DFT results

MnRuCuAl₂ (#107) by DFT-r2SCAN -> calculated band gap 0.00 eV
BiScSe3 (P21/m) by r2SCAN with spin–orbit coupling (remark: The undoped crystal's own electrons and holes change the coefficient by 10 μV/K or more up to 10¹⁸ per cm³ at 600 K and up to 10¹⁹ at 900 K, and the second set's often at heavier doping and lower temperature too. Those values hang on the gap, and on giving electrons and holes the same relaxation time. r2SCAN usually makes a gap too narrow. HSE06 gives these bands a gap of 0.84 eV) -> undoped Seebeck coefficient with scattering by density of states (300 K) -314 μV/K, undoped Seebeck coefficient with scattering by density of states (600 K) -74 μV/K, undoped Seebeck coefficient with scattering by density of states (900 K) -25 μV/K
3R-molybdenum ditelluride, H interstitial defect, growth conditions most conducive to defect formation by r2SCAN+rVV10 with HSE06 band edges (remark: further charges may be stable) -> formation energy with Fermi level at valence band top (charge +1) 0.45 eV, formation energy with Fermi level at valence band top (charge 0) 1.66 eV, formation energy with Fermi level at valence band top (charge -3) 5.82 eV
CsZnVCl₆ (#5) by r2SCAN+U+rVV10 -> mean Bader basin volume (Cs) 38.6 Å³, mean Bader basin volume (Zn) 10.2 Å³, mean Bader basin volume (V) 9.3 Å³, mean Bader basin volume (Cl) 30.0 Å³
phosphorus trioxide (P₂O₃) (#4) by r2SCAN+rVV10 -> bulk modulus 29 GPa
BaTiAs₂ (#194), with the lattice vectors of BaHfAs₂ by DFT-r2SCAN -> calculated band gap 0.00 eV
La₆Ni₂Ir (#14) by DFT-r2SCAN -> electrons per atom (filled shells, La 5d) 2.2, band centre from the Fermi level (filled shells, La 5d) -1.67 eV, electrons per atom (filled shells, La 4f) 0.2, band centre from the Fermi level (filled shells, La 4f) -1.71 eV, electrons per atom (filled shells, Ni 3d) 8.8, band centre from the Fermi level (filled shells, Ni 3d) -1.97 eV
Y₂ScIrS₆ (#14) by r2SCAN with the gap of HSE06, with independent particles -> highest principal refractive index at 1310 nm 3.05
NaMg2AlSeS3 (Cm), +2% biaxial strain in the (010) plane by mTASK (remark: doubtful) -> hole mass (harmonic mean over directions) 2.469 m_e
Ag7CuF12 (R-3) by DFT-r2SCAN (remark: has imaginary modes) -> most imaginary phonon frequency -22 cm-1
Pr₂ZrS₅ (#62) by DFT-r2SCAN -> distance to the next valence band 0.26 eV
Ag2SiO3 (P212121) by DFT-r2SCAN -> bulk modulus 98 GPa
Ba₄MgAu₃ (#25) by DFT-r2SCAN -> field gradient Vzz (Mg) 1.30 ×10²¹ V/m², field gradient's asymmetry (Mg) 0.55, quadrupole coupling size (Mg) 6.26 MHz, highest NQR line (Mg) 1.78 MHz
W₄Mo₃C₇ (#187), substitutional Hf on the W site (site 2 of 2), x_Hf = 8.33% by DFT-HSE06 -> density of states within about 0.4 eV of the Fermi level 0.173 states/eV per atom
HfRh₆Ge₄ (#187) by DFT-r2SCAN -> calculated band gap with spin-orbit coupling 0.00 eV
BaAl₂Te₄ (#125), start: r²SCAN by GW (G₀W₀@r2SCAN) -> calculated band gap 2.88 eV